HSE predicts that an As atom occupying a Te lattice site (AsTe) in trigonal BiGeTe₃ (space group #162) has a (0/1−) thermodynamic transition level above the valence band edge of 0.01 eV and a (0/1−) thermodynamic transition level below the conduction band edge of 0.74 eV.

r2SCAN+U predicts that tetragonal NiMnTeO₆ (space group #102) has a 1D u_rms(Ni) at 298 K of 0.058 Å, a 1D u_rms(Mn) at 298 K of 0.051 Å, a 1D u_rms(Te) at 298 K of 0.047 Å and a 1D u_rms(O) at 298 K of 0.070 Å.

r²SCAN predicts that the Ni₂Ga₃/AlGaN₂ (0001) interface has an interface energy E_int of 1.60 J/m^2.

r2SCAN+rVV10 predicts that rhombohedral thallium cerium titanium sulfide Tl₃Ce₃TiS₈ (space group #166) has a ΔH_f of -1.59 eV per atom.

r²SCAN gives orthorhombic La₃Ni₂Cu₉ intermetallic (space group #71) a bulk modulus of 92 GPa.

r2SCAN with hybrid band edges predicts that the a-Y₂Zn₂O₅/4H-SiC interface (remark: a learned potential made the glass) has a valence band offset E_v(4H-SiC) − E_v(Y₂Zn₂O₅) of 2.42 eV.

r²SCAN gives orthorhombic praseodymium nickel carbide PrNiC₂ (space group #38) a bare conduction-electron plasma energy E_p of 3.17 eV, a minimum unscreened plasma energy over polarizations of 2.42 eV, a lowest plasmon energy of 15.12 eV, an onset of interband transitions of 0.51 eV, a solar absorptance α_s (opaque) of 59 % and a VLT (10 nm film) of 38 %.

r2SCAN+rVV10 predicts that monoclinic copper zinc zirconium telluride CuZnZrTe₃ (space group #12) has a V/N of 26.8 Å3/atom.

r2SCAN+rVV10 predicts that monoclinic C₁₁H₁₀O₃N₂S (space group #8) has an average atomic basin volume of carbon from Bader analysis of 7.9 Å3, an average atomic basin volume of hydrogen from Bader analysis of 6.4 Å3, an average atomic basin volume of oxygen from Bader analysis of 17.2 Å3, an average atomic basin volume of nitrogen from Bader analysis of 13.7 Å3 and an average atomic basin volume of sulfur from Bader analysis of 24.4 Å3.

r2SCAN+rVV10 gives C13H20ClN3O2 (space group P-1) a formation energy relative to the convex hull of 139 meV per atom, a crystal binding energy relative to isolated atoms of 4.58 eV per atom and a D_calc of 1.40 g/cm^3.

HSE predicts that cubic barium ruthenium niobium oxide Ba₂RuNbO₆ (space group #225) has a computed band gap of 0.19 eV.

r²SCAN gives La2Ir3AuSi4 (space group P-4m2) a mean atoms-in-molecules (AIM) charge on La of 1.61 e, a mean atoms-in-molecules (AIM) charge on Ir of -1.70 e, a mean atoms-in-molecules (AIM) charge on Au of -0.89 e and a mean atoms-in-molecules (AIM) charge on Si of 0.69 e.